formula	symmetry	functional	result
AuAg2In	P-3m1	DFT-PBEsol	resistivity times mean free path, ρλ (mean over directions) 9.485 10⁻¹⁶ Ω m²; resistivity times mean free path, ρλ (in the basal plane) 8.691 10⁻¹⁶ Ω m²; resistivity times mean free path, ρλ (along c) 11.60 10⁻¹⁶ Ω m²; Poisson's ratio (Hill average) 0.410; longitudinal speed of sound in a polycrystal 3.288 km/s; transverse speed of sound in a polycrystal 1.286 km/s
AlB2-type niobium diboride	-	DFT-PBEsol	resistivity times mean free path, ρλ (mean over directions) 6.057 10⁻¹⁶ Ω m²; resistivity times mean free path, ρλ (in the basal plane) 6.182 10⁻¹⁶ Ω m²; resistivity times mean free path, ρλ (along c) 5.821 10⁻¹⁶ Ω m²; Poisson's ratio (Hill average) 0.208; longitudinal speed of sound in a polycrystal 9.236 km/s; transverse speed of sound in a polycrystal 5.607 km/s
tetragonal HfZrCN	No. 123	DFT-PBEsol	resistivity times mean free path, ρλ (mean over directions) 11.27 10⁻¹⁶ Ω m²; resistivity times mean free path, ρλ (in the basal plane) 11.73 10⁻¹⁶ Ω m²; resistivity times mean free path, ρλ (along c) 10.44 10⁻¹⁶ Ω m²; Poisson's ratio (Hill average) 0.204; longitudinal speed of sound in a polycrystal 7.124 km/s; transverse speed of sound in a polycrystal 4.343 km/s
β1-PdZn	-	DFT (LDA)	resistivity times mean free path, ρλ (mean over directions) 10.56 10⁻¹⁶ Ω m²; resistivity times mean free path, ρλ (in the basal plane) 14.04 10⁻¹⁶ Ω m²; resistivity times mean free path, ρλ (along c) 7.068 10⁻¹⁶ Ω m²; Poisson's ratio (Hill average) 0.355; longitudinal speed of sound in a polycrystal 5.012 km/s; transverse speed of sound in a polycrystal 2.376 km/s
tetragonal TiTaRhAl	No. 99	DFT-r2SCAN	resistivity times mean free path, ρλ (mean over directions) 14.62 10⁻¹⁶ Ω m²; resistivity times mean free path, ρλ (in the basal plane) 12.48 10⁻¹⁶ Ω m²; Poisson's ratio (Hill average) 0.282; longitudinal speed of sound in a polycrystal 5.475 km/s; transverse speed of sound in a polycrystal 3.015 km/s; elastic Debye temperature 398.9 K
IrCu	P4/mmm	DFT-PBEsol	resistivity times mean free path, ρλ (mean over directions) 4.386 10⁻¹⁶ Ω m²; resistivity times mean free path, ρλ (in the basal plane) 4.049 10⁻¹⁶ Ω m²; resistivity times mean free path, ρλ (along c) 5.262 10⁻¹⁶ Ω m²; Poisson's ratio (Hill average) 0.354; longitudinal speed of sound in a polycrystal 4.765 km/s; transverse speed of sound in a polycrystal 2.265 km/s
rhombohedral Ti2CO	No. 166	DFT-r2SCAN	resistivity times mean free path, ρλ (mean over directions) 8.867 10⁻¹⁶ Ω m²; resistivity times mean free path, ρλ (in the basal plane) 6.816 10⁻¹⁶ Ω m²; resistivity times mean free path, ρλ (along c) 22.28 10⁻¹⁶ Ω m²; Poisson's ratio (Hill average) 0.246; longitudinal speed of sound in a polycrystal 9.174 km/s; transverse speed of sound in a polycrystal 5.324 km/s
TiWN	P3m1	DFT-PBEsol	resistivity times mean free path, ρλ (mean over directions) 10.08 10⁻¹⁶ Ω m²; resistivity times mean free path, ρλ (in the basal plane) 10.40 10⁻¹⁶ Ω m²; resistivity times mean free path, ρλ (along c) 9.499 10⁻¹⁶ Ω m²; Poisson's ratio (Hill average) 0.276; longitudinal speed of sound in a polycrystal 6.394 km/s; transverse speed of sound in a polycrystal 3.557 km/s
hexagonal TaVC2	No. 187	DFT-PBEsol	resistivity times mean free path, ρλ (mean over directions) 6.676 10⁻¹⁶ Ω m²; resistivity times mean free path, ρλ (in the basal plane) 5.518 10⁻¹⁶ Ω m²; resistivity times mean free path, ρλ (along c) 11.50 10⁻¹⁶ Ω m²; Poisson's ratio (Hill average) 0.316; longitudinal speed of sound in a polycrystal 6.716 km/s; transverse speed of sound in a polycrystal 3.483 km/s
TiRhAl2	P-6m2	DFT-PBEsol	resistivity times mean free path, ρλ (mean over directions) 9.279 10⁻¹⁶ Ω m²; resistivity times mean free path, ρλ (in the basal plane) 7.996 10⁻¹⁶ Ω m²; resistivity times mean free path, ρλ (along c) 13.66 10⁻¹⁶ Ω m²; Poisson's ratio (Hill average) 0.269; longitudinal speed of sound in a polycrystal 6.506 km/s; transverse speed of sound in a polycrystal 3.659 km/s
PdCuSn2	P-3m1	DFT-PBEsol	resistivity times mean free path, ρλ (mean over directions) 10.26 10⁻¹⁶ Ω m²; resistivity times mean free path, ρλ (in the basal plane) 9.372 10⁻¹⁶ Ω m²; resistivity times mean free path, ρλ (along c) 12.64 10⁻¹⁶ Ω m²; Poisson's ratio (Hill average) 0.352; longitudinal speed of sound in a polycrystal 4.142 km/s; transverse speed of sound in a polycrystal 1.981 km/s
AlWCN	P3m1	DFT-PBEsol	resistivity times mean free path, ρλ (mean over directions) 23.14 10⁻¹⁶ Ω m²; resistivity times mean free path, ρλ (in the basal plane) 21.81 10⁻¹⁶ Ω m²; resistivity times mean free path, ρλ (along c) 26.33 10⁻¹⁶ Ω m²; Poisson's ratio (Hill average) 0.361; longitudinal speed of sound in a polycrystal 6.099 km/s; transverse speed of sound in a polycrystal 2.848 km/s